First-principles data

CaTaIr₂Al (space group No. 119) by r²SCAN => superconducting energy gap 0.13 meV, superconducting gap spread 36 %, London penetration depth λL 66 nm, coherence length 390 nm, renormalized Sommerfeld coefficient γ0(1 + λep) 13 mJ/(K² mol of formula units), total density of states at EF (spin up + spin down) 0.75 per eV per atom